Sr3Ti2TaO9 in P-3m1
functional: r2SCAN+U
absolute local spin moment on Ti including SOC: 0.27 μ_B

Co4Ni3 in Immm
functional: DFT (r2SCAN)
nearest-neighbour Co–Co distance: 2.42 Å
nearest-neighbour Ni–Ni distance: 2.42 Å

Cs2Si2Se5 in C2/c
functional: r2SCAN+rVV10 shifted to the HSE06 gap
refractive index n (λ → ∞): 2.12
optical permittivity ε_opt: 4.48
refractive index at 589 nm: 2.21
static electronic birefringence: 0.018
birefringence at 589 nm: 0.023
V-number: 16

4H-SiC–amorphous Si0.6Zr0.4O2 interface
functional: r2SCAN with hybrid band edges
remark: a learned potential made the glass
E_v(4H-SiC) - E_v(Si0.6Zr0.4O2): 2.598 eV